barium scandium oxide (Ba$_2$ScO$_3$) (#71) | PBEsol | V/N: 17.9 Å³ per atom
MgZnBiSbN$_4$ (#7), +2% biaxial strain parallel to (001), zero out-of-plane strain | HSE06 | photon energy at which the absorption coefficient reaches 10 μm⁻¹: 2.379 eV | 589 nm reflectivity: 28.41 % | index of refraction n for 589 nm light: 3.283 | 589 nm extinction coefficient: 0.003 | index of refraction n for 193 nm light: 2.082 | 193 nm extinction coefficient: 1.521
Y3Mg (Immm) | r2SCAN | magnetic moment per atom: 0.00 μ_B/atom
OsAl intermetallic (#221) | Eliashberg theory (on r2SCAN's linear response, with PBEsol's spin-orbit correction) | Sommerfeld coefficient γ (r2SCAN, SOC-corrected where applicable): 4.19 mJ/(mol K²) | r2SCAN superconducting critical temperature from the anisotropic Eliashberg equations with any spin–orbit coupling (SOC) correction applied: 0.8 K | λ: 0.46 | T$_c$ (isotropic Migdal–Eliashberg): 0.7 K | intrinsic London penetration depth from r²SCAN, with any correction for spin-orbit coupling: 30 nm | intrinsic coherence length ξ$_0$ (r²SCAN, SOC-corrected where applicable): 925 nm; vs experiment: superconducting temperature 0.39 K
Sc4Zr3O12 (P-1), at 300 K | r2SCAN | phonon frequency below which 50% of the heat is carried for a grain size of 100 nm: 74 cm⁻¹ | phonon frequency below which 90% of the heat is carried for a grain size of 100 nm: 262 cm⁻¹
Ba$_3$P$_3$N$_7$ (#13), at T = 600 K | r2SCAN | κ$_L$ along a: 3.5 W m⁻¹ K⁻¹ | κ$_L$ along b: 1.8 W m⁻¹ K⁻¹ | phonon thermal conductivity parallel to c: 4.9 W m⁻¹ K⁻¹
ThNi5Si3 (Pnma), (001) surface, no spin | r2SCAN | E$_{surf}$: 1.92 J m⁻²
orthorhombic MgGeN$_2$ (#33), at T = 600 K | r2SCAN | 3rd-order/2nd-order force ratio in percent for thermal displacements with classical statistics: 19 | 4ph percentage of the scattering rate of heat-carrying modes: 5 | off-diagonal contribution to lattice thermal conductivity in percent: 2
Ta$_3$FeRu$_2$ intermetallic (#65) | r2SCAN | ΔE$_f$: -0.30 eV per atom
barium indium silicide (Ba$_4$In$_3$Si) (#25) | r2SCAN | Si 3p orbital occupancy per atom: 3.7 | centre of gravity of the occupied Si 3p states with respect to the Fermi energy: -1.40 eV
Zr$_2$CuGa$_2$ intermetallic (#12) | r2SCAN | ratio of absorption cross-section to particle volume for a small sphere suspended in water at wavelengths of 400 to 700 nm: 17 μm²/μm³ | ratio of absorption cross-section to particle volume for a small sphere suspended in water at wavelengths of 700 to 1350 nm: 5.7 μm²/μm³
GeBPO$_5$ (#2) | r2SCAN+rVV10 | magnetic moment per atom: 0.00 μ_B/atom
ScTaAl$_4$ intermetallic (#216) | r2SCAN | V$_{zz}$(Sc): 0.00 ×10²¹ V/m² | V$_{zz}$(Ta): 0.00 ×10²¹ V/m² | V$_{zz}$(Al): 0.29 ×10²¹ V/m² | asymmetry parameter of the electric field gradient at Al: 0.00 | Al quadrupolar coupling magnitude: 1.02 MHz | max. NQR freq. (Al): 0.307 MHz
LaNiO2 (P4/mmm) | HSE06 | V/N: 13.1 Å³ per atom
corundum-type Mn$_2$O$_3$ | BLYP | magnetic moment per atom: 1.49 μ_B/atom
Sc$_4$Sb$_3$As (#65) | r2SCAN | unscreened plasma energy of the conduction electrons: 2.44 eV | smallest principal value of unscreened ħω_p: 2.31 eV | lowest plasmon energy: 15.95 eV | solar energy absorption of an opaque layer: 56 % | VLT (10 nm film): 32 % | hyperbolic bandwidth: 0.00 eV